Calculated properties

r2SCAN predicts that the (101) surface of MgBeSi2P4 (I-4) (ending in Mg over P and Si, from the bulk band edges) has a surface ionization potential of 4.8 eV.
r2SCAN gives MgRhAl₃ (Pnma) a ρλ along the worst axis of 27.0 ×10⁻¹⁶ Ω m².
r2SCAN gives Sc₁₁Nb₃O₂₄ (P1) a largest squared electromechanical coupling factor for thickness-shear vibration of 1.9 %, a thin-film piezo coefficient e31f (max.) of 0.88 C/m² and a maximum harvesting FOM (e_31,f)²/(ε_0ε_r) of 2.8 GPa.
In experiments on SrF2 (Fm-3m), the shear modulus is 34.9 GPa (260 K, Hill average of single-crystal elastic constants), the Young's modulus is 85 GPa (single crystal), the Poisson's ratio is 0.29 (cubic, polycrystal, 293 K), the C11 is 124 GPa (cubic, single crystal, 298 K) and the C12 is 43 GPa (single crystal). optB86b-vdW predicts that strontiofluorite (SrF₂) has a polycrystalline shear modulus G of 34.2 GPa, an E_iso of 88.4 GPa, an effective isotropic Poisson ratio of 0.294, an elastic stiffness constant C11 of 123 GPa, an elastic stiffness constant C12 of 45.7 GPa and an elastic stiffness constant C13 of 45.7 GPa.
HSE06 gives YNi₄SnAl₂ (R-3m) a formation energy of -0.5 eV atom⁻¹.
r2SCAN predicts that Pt3Cu3In2 (Pmmm) has a DOS at the Fermi level of 0.24 per eV per atom.
In the lab, Fe3Si (Fm-3m) shows a C44 of 135 GPa (single crystal, 293 K, ultrasonic). optB86b-vdW predicts that Fe3Si (Fm-3m) has an elastic stiffness constant C33 of 307 GPa, an elastic stiffness constant C44 of 151 GPa and an elastic stiffness constant C66 of 151 GPa.
r2SCAN gives Au2InGa2 (P63/mmc) a Drude plasma frequency of 6.6 eV, a root mean square electron velocity on the Fermi surface of 1.03 ×10⁶ m/s, a spin-summed density of states at the Fermi energy of 0.32 per eV per atom, an Eliashberg coupling constant λ of 0.46, an electron–phonon transport coupling constant λ_tr of 0.43 and a phonon energy at 50% of the integrated transport EPC strength λ_tr of 8.0 meV.
MN15-L predicts that KSi (P3m1) has a calculated energy gap of 0.0 eV.
r2SCAN predicts that Ni4PdAl5 (P4/mmm) has a ρλ along the worst axis of 9.73 ×10⁻¹⁶ Ω m².
r2SCAN gives Co₃FeS₄ (P-43m) a C11 of 94.0 GPa, a C12 of 20.2 GPa and a C44 of 25.5 GPa.
r2SCAN predicts that CrV2ZnN (P4/mmm) (remark: doubtful) has a lowest q = 0 optical phonon frequency ν_opt (minus sign if imaginary) of 122.6 cm⁻¹.
r2SCAN+rVV10 predicts that hexagonal W₂N₃ has a DOS at the Fermi level of 0.37 per eV per atom.
Boltzmann equation in the hybrid HSE06 gives V4O7 (P-1) a ratio of coherences' conductivity κ_C to total lattice thermal conductivity at 300 K (Boltzmann equation, HSE06) of 5.63 % and an average phonon broadening relative to mode frequency at 300 K from the BTE with the HSE06 hybrid functional of 1.32 %.
PET-OMat-S (machine-learned potential) gives Sc₄RhCo₂Hg (R-3m) a V/N of 17 Å3/atom.
r2SCAN gives W3Fe on amorphous ZrO2 (remark: a learned potential made the glass) a metal work function after separation from the dielectric of 4.295 eV and a work of separation with slabs frozen at the interface geometry of 3.181 J/m².
HSE06 gives MgV₃O₇ (Pnma) a maximum absolute local magnetic moment on V (atomic-sphere integration) of 0.71 Bohr magnetons.
HSE06 predicts that the random-alloy phase of CdSi(As₁₋ₓPₓ)₂ (x = 0.375) (I-42d) has a calculated electronic band gap E_g with SOC included of 1.77 eV.
r2SCAN predicts that CdPb2Sn3Te5Se (Cm) has a V/N of 32 Å3/atom.
r2SCAN+rVV10 predicts that YAgSnTe₃ (Cmcm) has a DOS effective mass m_d* of the conduction band of 0.78 m_e, a conduction band effective density of states N_c at 300 K of 1.7e+19 per cm³, an E_CB2 − E_CB1 of 0.61 eV, a hole effective mass m_h* of 0.43 m_e, a density-of-states mass m_d* for holes of 1.1 m_e and an effective valence band density of states (300 K) of 2.9e+19 per cm³.
r2SCAN predicts that Sc₁₁Ge₁₀ (I4/mmm) has a single-axis rms displacement u_rms (Sc, 298 K) of 0.084 Å and a single-axis rms displacement u_rms (Ge, 298 K) of 0.085 Å.
r2SCAN gives ScPtIn (P-62m) a superconducting gap parameter Δ of 0.46 meV, a relative spread of the superconducting gap of 58 %, a superconducting London penetration depth of 68 nm, a coherence length of 95 nm, an electronic specific heat coefficient γ including electron-phonon enhancement of 10 mJ/(K² mol of formula units) and a spin-summed density of states at the Fermi energy of 0.84 per eV per atom.
r2SCAN gives SrPt₂AlSi (P4/nmm) a Pt–Si nearest-neighbor distance of 2.48 Å, a Pt–Al nearest-neighbor distance of 2.57 Å and a Sr–Pt nearest-neighbor distance of 3.26 Å.
PBEsol predicts that GaAl3N3P (Cm) (+3% biaxial strain in the (010) plane) has a lowest q = 0 optical phonon frequency ν_opt (minus sign if imaginary) of 136.4 cm⁻¹.